| compound | space group | case | functional | remark | result | experiment |
|---|---|---|---|---|---|---|
| melt-quenched amorphous GeO (atomic ratio Ge:O = 33.3:66.7) | - | indium replacing germanium (InGe), arithmetic mean over sites | HSE06 | this method missed its lab check; a learned potential made the glass | Et − EV, vertical transition 0 → -1 3.79 eV; vertical (Franck–Condon) 0 → -1 transition level below the CBM 1.43 eV; Et − EV, vertical transition -1 → 0 0.56 eV; vertical (Franck–Condon) -1 → 0 transition level below the CBM 4.66 eV | - |
| TiRu4Ge3 | I4/mmm | (100) surface, 8.5 Å film | r2SCAN+SOC | - | work function 4.7 eV | - |
| Co2Mn3O8 | Pmn21, no. 31 | for T = 600 K | r2SCAN+U | - | cutoff frequency for 50% of the phonon heat transport in 100 nm grains 98 cm⁻¹; cutoff frequency for 90% of the phonon heat transport in 100 nm grains 244 cm⁻¹ | - |
| LiI2 | P-1, no. 2 | - | r2SCAN | - | wavenumber of the lowest-lying optical phonon at the Brillouin zone centre (negative if imaginary) 15.11 cm⁻¹; average electronic part of the relative permittivity 4.325; long-wavelength refractive index n∞ averaged over polarisation directions 2.080 | - |
| dolomite CaMg(CO3)2 | - | - | BLYP | - | enthalpy of formation -2.2 eV atom⁻¹ | formation enthalpy = -2329.9 kJ/mol (dolomite, 298.15 K) |
| Ta4SiC2As | P-6m2, no. 187 | - | r2SCAN | - | reflectance at a wavelength of 450 nm 49 %; reflectance at a wavelength of 550 nm 54 %; reflectance at a wavelength of 633 nm 58 %; reflectance at a wavelength of 650 nm 57 % | - |
| BaZn2Si2 | I4/mmm, no. 139 | - | r2SCAN | - | lattice vibrational free energy at 50 K 31 meV per atom; lattice vibrational free energy at 100 K 27 meV per atom; lattice vibrational free energy at 200 K 7 meV per atom; lattice vibrational free energy at 298 K -23 meV per atom; lattice vibrational free energy at 600 K -158 meV per atom; lattice vibrational free energy at 1000 K -398 meV per atom | - |
| Sr5Sn2P6 | Pbam, no. 55 | - | r2SCAN+rVV10 | - | avg. Bader vol. (Sr) 19.4 Å3; avg. Bader vol. (Sn) 22.2 Å3; avg. Bader vol. (P) 34.3 Å3 | - |
| vysotskite (PdS) | - | neutral sulfur vacancy (VS), S-rich limit | r2SCAN | - | formation energy E_f 2.8 eV | - |
| CaPtGeSi | Cmcm | - | r2SCAN | - | reflectance at a wavelength of 450 nm 41 %; reflectance at a wavelength of 550 nm 36 %; reflectance at a wavelength of 633 nm 43 %; reflectance at a wavelength of 650 nm 46 % | - |
| Ba4Nb2O9 | P63/m, no. 176 | - | r2SCAN | - | average volume per atom 18 Å3/atom | - |
| KIrV2O8 | C2/m, no. 12 | - | r2SCAN | - | avg. Bader vol. (K) 20.5 Å3; avg. Bader vol. (Ir) 10.9 Å3; avg. Bader vol. (V) 7.9 Å3; avg. Bader vol. (O) 16.7 Å3 | - |
| Ti3RuGa2Ge3 | P21, no. 4 | - | r2SCAN | - | average volume per atom 17 Å3/atom | - |
| SrRu2B2 | I4/mmm, no. 139 | - | r2SCAN | - | elastic stiffness C11 263 GPa; elastic stiffness C12 105 GPa; elastic stiffness C13 34.6 GPa; elastic stiffness C33 132 GPa; elastic stiffness C44 18.3 GPa; elastic stiffness C66 104 GPa | - |
| SrCu2Zn | Pmmn, no. 59 | - | r2SCAN | - | real part ε1 of the complex permittivity for 633 nm light -10; imaginary part of the dielectric function at 633 nm 9.1 | - |
| La3FeC4 | C2/m, no. 12 | - | r2SCAN | - | shear modulus G 35.0 GPa; E 92.8 GPa; Poisson ratio 0.33; calculated density 6.25 g/cc; bulk modulus B 85.9 GPa; universal elastic anisotropy (AU) 3.4 | - |
| CaNi3AlB | P6/mmm, no. 191 | - | r2SCAN | - | mean atoms-in-molecules (AIM) charge on Ca 1.34 e; mean atoms-in-molecules (AIM) charge on Ni -0.78 e; mean atoms-in-molecules (AIM) charge on Al 1.33 e; mean atoms-in-molecules (AIM) charge on B -0.34 e | - |
| Na3LaCe2S6 | C2/m, no. 12 | - | r2SCAN+rVV10 | - | conduction-band effective mass 1.40 m0 | - |
| Pb3ZnSe3Te | R3m, no. 160 | - | HSE06 | - | average volume per atom 29 Å3/atom | - |
| Rb4P2Se9 | C2/c | - | r2SCAN+rVV10 | - | average volume per atom 32 Å3/atom | - |
| GeSe | R-3m, no. 166 | p-type conduction | r2SCAN + SOC | The undoped crystal's own electrons and holes change the coefficient by 10 μV/K or more up to 10¹⁹ per cm³ at 300 K, up to 10²⁰ at 600 K and up to 10²⁰ at 900 K, and the second set's often at heavier doping and lower temperature too. Those values, of which some even have their sign reversed, hang on the gap, and on giving electrons and holes the same relaxation time. r2SCAN usually makes a gap too narrow. HSE06 gives these bands a gap of 0.19 eV | (S²σ/τ)_max at T = 300 K 4.3 ×10¹⁰ W/(m K² s); (S²σ/τ)_max at T = 600 K 9.9 ×10¹⁰ W/(m K² s); (S²σ/τ)_max at T = 900 K 18 ×10¹⁰ W/(m K² s) | - |
| A15 Nb3Sn | Pm-3n, no. 223 | (100)-oriented surface, a half layer of Nb termination above Nb2Sn | r2SCAN | - | work function 3.9 eV | - |
| Na2In3Cl5 | C2/m, no. 12 | - | PBEsol | - | hole eff. mass (directional harmonic avg.) 0.728 m0; shear modulus (VRH average) 6.43 GPa; Young's modulus (Voigt–Reuss–Hill average) 17.21 GPa; highest phonon frequency at q = 0 for the cell used in the calculation 192.7 cm⁻¹; Poisson's ratio (Hill) 0.338; polycrystalline P-wave velocity 2.727 km/s | - |
| ScBiTe3 | R3m, no. 160 | - | rVV10 | - | average volume per atom 33 Å3/atom | - |
| Ti6Rh7Ga16 | Fm-3m, no. 225 | - | r2SCAN | - | unscreened Drude plasma energy 2.38 eV; −ε1/ε2 at 633 nm 0.19; percentage of solar radiation absorbed by an opaque slab 43 %; luminous transmittance of a 10 nm thick film 24 %; absorptive part ε2 of the interband dielectric function averaged from 800 to 2500 nm 35 | - |
| Sc2CrPt9 | P4/mmm, no. 123 | - | PET-OMat-S (machine-learned potential) | - | bulk modulus B0 194 GPa | - |
| Pb2I3Br | P63mc | - | r2SCAN+rVV10 | - | average volume per atom 40 Å3/atom | - |
| BaPdPtSn2 | P4/nmm, no. 129 | - | r2SCAN | - | calculated band gap with SOC 0.00 eV | - |
| B4BiAsSb2 | Amm2, no. 38 | +0.8% (001) biaxial strain | r2SCAN | - | E_onset (α = 10 μm⁻¹) 2.593 eV; reflectivity R(λ = 589 nm) 35.04 %; refractive index at 589 nm 3.899; k (589 nm) 0.090; refractive index at 193 nm 1.760; k (193 nm) 3.240 | - |
| Ba3YIrO6 | R-3c, no. 167 | p-type conduction | HSE06 + SOC | The holes are so heavy that they may hop rather than move in bands, which the calculation assumes | (S²σ/τ)_max at T = 300 K 5.9 ×10¹⁰ W/(m K² s); (S²σ/τ)_max at T = 600 K 4.8 ×10¹⁰ W/(m K² s); (S²σ/τ)_max at T = 900 K 3.8 ×10¹⁰ W/(m K² s) | - |
| Ti3Rh | Cmcm | - | r2SCAN | - | N(EF) 0.62 per eV per atom | - |
| CdIn2S4 | I-42m, no. 121 | lattice fixed to that of CdIn2Se4 | HSE06 | - | calculated smallest direct gap 2.193 eV | unstrained CdIn2S4 (Fd-3m): smallest direct gap = 2.62 eV (300 K, absorption) |